DFT results

1. Sc₂SSe₂ in Immm, orthorhombic, +1.5% biaxial strain in the (001) plane: PBEsol on HSE06 bands + SOC electron mobility at 300 K (mean over directions) 79.82 cm²/(V s), electron mobility at 300 K (in the strained plane, on average) 77.72 cm²/(V s), electron mobility at 300 K (normal to the strained plane) 84.02 cm²/(V s), hole mobility at 300 K (mean over directions) 120.9 cm²/(V s), hole mobility at 300 K (in the strained plane, on average) 143.3 cm²/(V s), hole mobility at 300 K (normal to the strained plane) 76.10 cm²/(V s)